[r²SCAN] HgHf (space group P4/mmm): magnetic moment = 0.63 μB per formula unit
[r²SCAN] IrRe7 (space group P-3m1): total spin moment = 0.00 μB per formula unit
[HSE] AuNi2Pd4Co (space group P4mm) (remark: another spin order may be lower): net magnetic moment = 5.73 μB per formula unit
[r²SCAN] Co4MnNb (space group F-43m): net magnetic moment = 9.29 μB/formula unit